Formula & Space group & Theory & Share of the lattice thermal conductivity that is tunnelling between modes in r2SCAN with dispersion forces at 300 K [%] & Ratio of the best direction's lattice thermal conductivity to the worst's at 300 K by the Boltzmann equation in r2SCAN & Lattice thermal conductivity in its worst direction at 300 K by the Boltzmann equation in r2SCAN [W/(m K)] & Mean width of the phonons, as a share of their frequency, in r2SCAN with dispersion forces at 300 K [%] & Mean lattice thermal conductivity at 300 K by the Boltzmann equation in r2SCAN [W/(m K)] \\
\hline
K₃AgAl₄O₈ & P2₁, monoclinic & Boltzmann equation in r2SCAN+rVV10 & 60 & 1.27 & 1.21 & 6.9 & 1.42 \\